Calculated properties

- TiZrSe6 (Pm, no. 6): GFN1-xTB (tight binding) unit-cell volume 160.3 Å³, number of formula units Z 1
- Pt2MgSrSi2 (P-3m1, no. 164): PBEsol unit-cell volume (6 atoms) 113.2 Å³, volume per atom 18.87 Å³
- PbGe2Se3 (Cc, no. 9): r2SCAN+rVV10 unit-cell volume 616.6 Å³, number of atoms in the cell 24
- ScIrRuB2 (I-4m2): MACE-MPA-0 (machine-learned potential) unit-cell volume 122.2 Å³, number of atoms in the cell 10